Simulation summary

At the r2SCAN+rVV10 level, Rb3Al2Bi3 in Cmcm shows an electric field gradient V_zz at Al of -1.90 ×10²¹ V/m², an EFG asymmetry parameter η at the Al site of 0.56, a magnitude of C_Q(Al) of 6.72 MHz and a position of the highest-frequency peak in the aluminum NQR spectrum of 1.91 MHz.
According to r2SCAN+U with independent particles and HSE06's gap, Ni3 O6 Si1 in R3 (gap: HSE06, wavelength: 589, thickness: 500) has a polarization anisotropy of the absorption onset of 0.00 eV, an absorption coefficient at 589 nm of 0.00 per μm, a theoretical maximum solar cell efficiency for a film 500 nm thick of 14.9 % and an IPA optical dielectric constant of 6.90.
According to r2SCAN with spin–orbit coupling, Pt1 Sn1 Te1 in Pca2₁ (remark: The undoped crystal's own electrons and holes change the coefficient by 10 μV/K or more up to 10¹⁹ per cm³ at 300 K, up to 10²⁰ at 600 K and up to 10²⁰ at 900 K, and the second set's often at heavier doping and lower temperature too. Those values hang on the gap, and on giving electrons and holes the same relaxation time. r2SCAN usually makes a gap too narrow. HSE06 gives these bands a gap of 0.17 eV) has a σ/τ at zero doping and T = 300 K of 0.74 ×10¹⁸ per Ω m s, a σ/τ at zero doping and T = 600 K of 3.6 ×10¹⁸ per Ω m s and a σ/τ at zero doping and T = 900 K of 8.4 ×10¹⁸ per Ω m s.
At the r2SCAN+rVV10 level, La3BiN in Pm-3m shows a shear modulus μ of 42 GPa and an E of 107 GPa.